Within SOGGA11, Sr2Ni6Sn (space group No. 12) is found to have a cell volume (Z = 2) of 338.5 Å³.
Hf2OsIr (space group No. 225) was studied in r²SCAN+rVV10, where its cell volume equals 273.3 Å³ and its number of atoms in the cell equals 16.
Within SCAN, Li2CdGeO4 (space group No. 7) is found to have a cell volume (Z = 2) of 188.5 Å³.
Within PBEsol, Ca3V2O7 (space group No. 139) (remark: doubtful) is found to have a cell volume (Z = 2) of 269.6 Å³.
Within PET-OMat-S (machine-learned potential), C54 TiSi2 (space group Fddd) is found to have a cell volume of 339.4 Å³ and a number of atoms in the cell of 24.
Within PBEsol, PtNiGe2 (space group No. 31) is found to have a cell volume (8 atoms) of 118.2 Å³.
Ge (germanium) (space group No. 206) was studied in HSE06, where its cell volume (16 atoms) equals 337.3 Å³ and its volume per atom equals 21.08 Å³.
Within MACE-MPA-0 (machine-learned potential), gamma-lithium orthophosphate is found to have a cell volume (Z = 4) of 330.5 Å³ and a volume per atom of 10.33 Å³.
Within r2SCAN, NaCo2O4 (space group Fd-3m) is found to have a cell volume of 558.9 Å³ and a number of atoms in the cell of 56.
Within PET-OMat-S (machine-learned potential), LaZn2GaAl (space group No. 44) is found to have a cell volume (10 atoms) of 200.4 Å³.
TiCo2InN (space group P4/mmm) was studied in SevenNet-l3i5 (machine-learned potential), where its cell volume (Z = 1) equals 61.66 Å³.
Within r2SCAN, HfV2C2 (space group Immm) is found to have a cell volume (10 atoms) of 120.3 Å³ and a volume per atom of 12.03 Å³.